Simulation summary

[r²SCAN+rVV10] Fd-3m HfW2(100) on Fd-3m ZrW2(100), fit 2: work of separation = 7.52 J/m², shortest distance across = 2.68 Å, contact potential = -0.320 eV
[r²SCAN+rVV10] cubic ZrO2(111)/rhombohedral Sb2Te3(0001) stack: work of separation = 0.374 J/m², shortest distance across = 2.95 Å, interface dipole = 0.225 eV